compound; symmetry; case; method; remark; result
C14H12N2O4; P-1; at 6 GPa; LDA; -; electron effective mass m* 3.20 m_0
titanium nickel ruthenium antimonide (Ti2NiRuSb2); I-42d; -; r2SCAN; -; "elastic tensor component C11 241 GPa; elastic tensor component C12 102 GPa; elastic tensor component C13 102 GPa; elastic tensor component C33 239 GPa; elastic tensor component C44 69.3 GPa; elastic tensor component C66 68.3 GPa"
cesium lithium aluminum oxide (Cs2Li3AlO4); Ibam; -; r2SCAN; -; electron effective mass m* 0.74 m_0
Al2Ga3BP6; Pmm2; -; vdW-DF2; -; computed energy band gap 1.07 eV
CrO(PO4); P4/n; -; SCAN; the magnetic order is undecided; "largest atomic magnetic moment 0.79 Bohr magnetons; μ_0M 0.15 T; energy advantage of parallel spin alignment over the best alternative arrangement 0.0 meV per magnetic atom"
Mn-Pt-Cu compound MnPtCu2; P4/mmm; -; r2SCAN; -; "electric field gradient (EFG) V_zz at manganese nuclei 3.48 ×10²¹ V/m²; quadrupole asymmetry parameter for manganese 0.00; Mn quadrupolar coupling magnitude 27.7 MHz; highest nuclear quadrupole resonance frequency of manganese 8.32 MHz; electric field gradient (EFG) V_zz at copper nuclei 3.23 ×10²¹ V/m²; quadrupole asymmetry parameter for copper 0.21"
BaMoON2; C2221; -; r2SCAN; -; "occupation n_5p per Ba atom 5.9; barycentre of the filled part of the Ba 5p band referenced to the valence band edge E_v -11.30 eV; occupation n_4d per Mo atom 3.8; barycentre of the filled part of the Mo 4d band referenced to the valence band edge E_v -3.90 eV; occupation n_2p per O atom 5.1; barycentre of the filled part of the O 2p band referenced to the valence band edge E_v -2.68 eV"
FeSbSe; P21/c; Se vacancy, in the growth that favours it most; r2SCAN with HSE06 band edges; -; "defect formation energy at the valence band maximum (q = +1) 1.73 eV; defect formation energy at the valence band maximum (q = 0) 2.40 eV; defect formation energy at the valence band maximum (q = -2) 4.55 eV"
MgV4O4(PO4)4; P-1; -; r2SCAN+U; -; "electric field gradient (EFG) V_zz at magnesium nuclei 1.32 ×10²¹ V/m²; quadrupole asymmetry parameter for magnesium 0.59; Mg quadrupolar coupling magnitude 6.35 MHz; highest nuclear quadrupole resonance frequency of magnesium 1.80 MHz"
Sc2CuGa3; P3m1; -; AM05; -; near-Fermi-level density of states (DOS, window half-width ≈ 0.2 eV) 0.273 states/eV per atom
Bi4SnS7; P-3m1; -; r2SCAN+rVV10; -; "hole effective mass m_h* in the (001) plane 1.4 m_0; hole effective mass along the c axis 2.9 m_0"
Cd4Se3S; Pmn21; -; HSEsol; -; magnetic moment 0.00 μB per atom